First-principles data

Task: estimate the r2SCAN+rVV10 shifted to the HSE06 gap result for monoclinic RbCsSiS$_{3}$ in C2/m, #12.
Answer: refractive index at 589 nm for light polarized along b 1.89, index of refraction at 589 nm along a principal axis tilted 26° from a 1.98 and n(589 nm) at 63° from c 1.99

Task: estimate the DFT-r2SCAN result for orthorhombic Pd$_{3}$Mn$_{2}$S$_{6}$ in Pmma, #51.
Answer: enthalpy of formation -0.62 eV/atom

Q: What does DFT-r2SCAN give for cubic AlIrNiSc in F$\bar{4}$3m, #216?
A: The Sc 3d partial density of states at the Fermi level per eV per Sc atom is 0.41, the Ni 3d partial density of states at the Fermi level per eV per Ni atom is 0.90, the Ir 5d partial density of states at the Fermi level per eV per Ir atom is 0.46 and the Al 3p partial density of states at the Fermi level per eV per Al atom is 0.32.

Task: estimate the HSE12+SOC result for triclinic WInLu$_{5}$O$_{12}$ in P1, #1.
Answer: theoretical band gap 4.72 eV

Q: What does DFT-HSE06 give for tetragonal W$_{2}$TiTa in P4/mmm, #123 (1 + 1 superlattice)?
A: The theoretical band gap is 0.00 eV.

Q: What does r2SCAN+rVV10 give for rhombohedral BiSn$_{2}$As in R$\bar{3}$m, #166?
A: The bare intraband plasma frequency ħω_p is 8.57 eV, the lowest bare plasma energy over all polarisations is 8.26 eV, the energy of the lowest-lying plasmon is 14.94 eV, the plasmonic figure of merit −ε′/ε″ at 633 nm is 1.7, the solar absorptivity of the opaque material is 15 % and the luminous transmittance of a 10 nm thick film is 15 %.

Q: What does DFT-r2SCAN give for Sr3Al2SnO9 in P-3m1?
A: The bulk modulus B is 164 GPa.

Task: estimate the LAK result for a free-standing 2D crystal of Sn$_{3}$ZnO$_{4}$ (remark: doubtful).
Answer: electron affinity (EA) 2.24 eV

Task: estimate the r2SCAN+rVV10 shifted to the HSE06 gap result for rhombohedral LuNa$_{3}$Cl$_{6}$ in R$\bar{3}$, #148.
Answer: long-wavelength refractive index 1.65, high-frequency dielectric constant 2.73, real refractive index (589 nm) 1.68, birefringence Δn at long wavelengths 0.010, birefringence at 589 nm 0.011 and V-number 44

Q: What does Boltzmann equation in r2SCAN+rVV10 give for CrGeS3 in R-3 (temperature: 300) (remark: without scattering by spins)?
A: The average κ$_{lat}$ (r2SCAN+vdW, 300 K) is 20.4 W m⁻¹ K⁻¹, the smallest principal value of the lattice thermal conductivity tensor at 300 K from the Boltzmann transport equation with r²SCAN is 3.13 W m⁻¹ K⁻¹ and the κ$_{ph}$ anisotropy ratio (max/min, 300 K, r2SCAN-BTE) is 9.28.

Task: estimate the LAK result for tetragonal In$_{4}$AgCu in P4/mmm, #123 (remark: doubtful: it includes the strain energy of another functional's geometry).
Answer: enthalpy of formation 0.00 eV/atom

Task: estimate the r2SCAN with HSE06 band edges result for the $\mathrm{Re_{Mo}}$ defect in layered hexagonal MoMgN$_{2}$.
Answer: unpaired-electron count n$_{unp}$ at a net charge of +1 0.00 and unpaired-electron count n$_{unp}$ at a net charge of 0 1

Task: estimate the DFT-r2SCAN result for La2RuRh3Ge4 in P-4m2.
Answer: interband imaginary permittivity ε″ at 3 eV 9.5 and interband imaginary permittivity ε″ at 5 eV 9.6

Task: estimate the DFT-r2SCAN result for orthorhombic lanthanum cuprate (-1% biaxial strain in the (001) plane).
Answer: near-Fermi-level density of states (DOS, window half-width ≈ 0.4 eV) 0.145 states/eV per atom, elastic strain energy 2.170 meV per atom and average in-plane normal stress (+ tensile, − compressive) -2.320 GPa

Task: estimate the DFT-r2SCAN result for the tetragonal Cr$_{5}$B$_{2}$P (1 1 2) surface in I4/mcm, #140.
Answer: specific surface energy 2.69 J m⁻²

Task: estimate the r2SCAN+rVV10 result for the orthorhombic ZnBa$_{2}$Se$_{3}$ (1 0 0) surface in Pnma, #62 (top layer Ba, then Se, half a layer of Ba, Se, Zn and Se, from the bulk band edges).
Answer: surface electron affinity (EA) 0.94 eV

Q: What does DFT-r2SCAN give for TiAs in P63/mmc?
A: The high-frequency edge of the phonon DOS is 305 cm^-1, the average phonon frequency is 205 cm^-1, the Debye temperature from the mean phonon frequency is 394 K, the maximum phonon gap is 0 cm^-1, the zero-point vibrational energy (ZPVE) is 38.2 meV per atom and the specific heat c$_{v}$ at 298 K is 0.372 kJ/(kg K).

Q: What does DFT-r2SCAN give for monoclinic Rh$_{2}$Ru$_{4}$WTa in C2/m, #12?
A: The near-Fermi-level density of states (DOS, window half-width ≈ 0.2 eV) is 0.843 states/eV per atom.

Task: estimate the DFT-r2SCAN result for tetragonal OsYPO in P4/nmm, #129.
Answer: density of states at the Fermi energy including spin-orbit interaction 0.20 per eV per atom and atomisation energy per atom including spin-orbit effects 6.57 eV/atom

Q: What does r2SCAN + spin-orbit coupling give for Te17Se12 in P1?
A: The hole-band spin splitting is 94 meV and the conduction band spin-splitting energy is 64 meV.

Task: estimate the r2SCAN+rVV10 result for orthorhombic Ba$_{3}$SiBr$_{2}$ in Immm, #71.
Answer: real part of the dielectric function at 633 nm 4.3 and imaginary part of the dielectric function at 633 nm 4.6

Task: estimate the DFT-PBEsol result for orthorhombic Cd$_{3}$HgTe$_{4}$ in Pmm2, #25.
Answer: theoretical band gap 0.25 eV
Experiment gives Cd0.75Hg0.25Te (alloy, F-43m) an optical gap of 1.03 eV (film, electrodeposited, annealed at 300 C, optical absorption).

Task: estimate the r2SCAN+rVV10 result for monoclinic NpH$_{3}$F$_{9}$ in Cc, #9.
Answer: convex hull distance ΔE$_{hull}$ 28 meV per atom, atomization energy per atom 4.06 eV/atom, density 3.72 g/cm^3 and E$_{form}$ (SOC) -2.551 eV/atom

Q: What does HSE06 + spin-orbit coupling give for n-type carriers in cubic antiperovskite Na$_{3}$OCl?
A: The largest ratio of power factor to scattering time at 300 K is 2.6 ×10¹⁰ W/(m K² s), the largest ratio of power factor to scattering time at 600 K is 7.1 ×10¹⁰ W/(m K² s) and the largest ratio of power factor to scattering time at 900 K is 13 ×10¹⁰ W/(m K² s).

Task: estimate the vdW-DF2 result for Ta2W2Cu in I4/mmm.
Answer: mean atomic volume 17.2 Å³/atom

Q: What does DFT-PBEsol give for Ba4Au2O in P21/m?
A: The mean atomic volume is 35.1 Å³/atom.

Q: What does DFT-PBEsol give for orthorhombic Fe$_{4}$TaHf$_{2}$Ge$_{4}$ in Immm, #71?
A: The density is 11.14 g/cm^3, the mean nearest-neighbour (NN) spacing is 2.448 angstrom, the a-axis length is 3.821 angstrom, the cell length b is 6.478 angstrom, the c lattice constant is 12.66 angstrom and the average Ta-site bond length (6 nearest neighbors) is 2.698 angstrom.

Q: What does HSE06 + spin-orbit coupling give for p-type conduction in olivine-type Mg$_{2}$GeS$_{4}$?
A: The Seebeck coefficient α for a doping density of 1e+18/cm³ at 600 K is 723 μV K⁻¹, the Seebeck coefficient α for a doping density of 1e+19/cm³ at 600 K is 525 μV K⁻¹, the Seebeck coefficient α for a doping density of 1e+20/cm³ at 600 K is 330 μV K⁻¹ and the Seebeck coefficient α for a doping density of 1e+21/cm³ at 600 K is 152 μV K⁻¹.

Task: estimate the r2SCAN+rVV10 result for tetragonal Bi$_{2}$In$_{2}$Cs in I4/mmm, #139.
Answer: plasma frequency 3.45 eV, square root of the mean-square Fermi velocity 10.2 ×10⁵ m/s, bulk resistivity × electron mean free path 43.1 ×10⁻¹⁶ Ω m², ħω_p,min 0.97 eV, Drude plasma energy (maximum over directions) 4.17 eV and resistivity × MFP along the best axis 29.6 ×10⁻¹⁶ Ω m²

Task: estimate the r2SCAN+rVV10 result for amorphous Si89Al11 oxynitride with 85% N (remark: a learned potential made the glass).
Answer: Cahill–Pohl κ$_{min}$ at 300 K 1.6 W m⁻¹ K⁻¹, high-temperature amorphous limit of thermal conductivity (Cahill–Pohl) 2.3 W m⁻¹ K⁻¹, longitudinal sound velocity v$_{l}$ 9.61 km s⁻¹ and v$_{T}$ 5.52 km s⁻¹

Task: estimate the DFT-r2SCAN result for Ca2AgZn2 in C2/c.
Answer: electronic DOS at the Fermi energy 0.66 per eV per atom

Task: estimate the DFT-r2SCAN result for rhombohedral Sn$_{4}$Li$_{5}$Na$_{2}$ in R$\bar{3}$m, #166.
Answer: bulk modulus B 25 GPa